Computed values

We ran PBEsol on Tl₂LiMnH₆ (P-3m1) and found that its unit-cell volume is 115.9 Å³ and its number of formula units Z is 1.

We ran MACE-MPA-0 (machine-learned potential) on NbTaW7 (Fmm2) and found that its unit-cell volume (Z = 4) is 593.7 Å³ and its volume per atom is 16.49 Å³.

We ran LDA on Ag₅Bi₃Sb₄ (Pmm2) and found that its unit-cell volume is 287.2 Å³ and its number of formula units Z is 1.

We ran PBEsol on Be₅Sc (P6/mmm) and found that its unit-cell volume is 61.50 Å³ and its number of formula units Z is 1.

We ran r²SCAN on KY(CN2)2 (Pbcn) and found that its unit-cell volume (32 atoms) is 517.4 Å³ and its volume per atom is 16.17 Å³.

When CaB₂HfO₆ (R-3c) is calculated with MACE-MPA-0 (machine-learned potential), the unit-cell volume (hexagonal axes) is 700.1 Å³ and the number of formula units Z is 6.

We ran PBEsol on In₂ZnSiO₄ (C2/m) and found that its unit-cell volume is 192.3 Å³ and its number of formula units Z is 2.

When NaBeSb (P-6m2) is calculated with PBEsol, the unit-cell volume (3 atoms) is 69.88 Å³.

When NiGaSi (F-43m) is calculated with r²SCAN, the unit-cell volume (12 atoms) is 166.1 Å³.

We ran r²SCAN on Co₃B₂ (Cmmm) and found that its unit-cell volume is 85.20 Å³ and its number of atoms in the cell is 10.

We ran PBEsol on MgTl₂SiTe₂Se₂ (C2) and found that its unit-cell volume is 449.7 Å³ and its number of atoms in the cell is 16.

When CaIn4BiSb (Cm) is calculated with HSE12 (remark: doubtful: it relaxed to a cell whose proportions differ from the given one's by over 8%), the unit-cell volume (Z = 2) is 394.3 Å³ and the volume per atom is 28.16 Å³.

We ran MACE-MPA-0 (machine-learned potential) on In₄Ga₃AlN₈ (P3m1) and found that its unit-cell volume is 220.2 Å³ and its number of formula units Z is 1.

When La₃P₂S (C2/m) is calculated with PBEsol, the unit-cell volume is 312.2 Å³ and the number of atoms in the cell is 12.

We ran PBEsol on Rb2AuCuSe2 (C2/m) and found that its unit-cell volume is 401.9 Å³ and its number of formula units Z is 2.

When antiperovskite Co₃InN is calculated with r²SCAN, the unit-cell volume is 55.80 Å³ and the number of formula units Z is 1.

We ran HSE06 on Hf₃TaSiC (Aem2) and found that its unit-cell volume is 384.6 Å³ and its number of atoms in the cell is 24.

When Ba₇Al₂Se₉ (P312) is calculated with r2SCAN+rVV10, the unit-cell volume (Z = 1) is 642.1 Å³.

We ran r2SCAN+SOC on Ba₂CaAu (Amm2) and found that its unit-cell volume (8 atoms) is 354.9 Å³.

We ran r²SCAN on Ba₃Ga₄Si₂ (C2/m) and found that its unit-cell volume is 493.9 Å³ and its number of atoms in the cell is 18.

When MgZn₆O₇ (C2/m) is calculated with LDA, the unit-cell volume is 261.6 Å³ and the number of formula units Z is 2.

We ran AM05 on Cd₄Se₂STe (Pm) and found that its unit-cell volume (8 atoms) is 232.7 Å³.

We ran PET-MAD-S 1.6 (machine-learned potential) on Cd₂SSe (P3m1) and found that its unit-cell volume is 108.1 Å³ and its number of atoms in the cell is 4.

When Zn₅S₄Te (I-4m2) is calculated with PBEsol+D3, the unit-cell volume (20 atoms) is 413.2 Å³.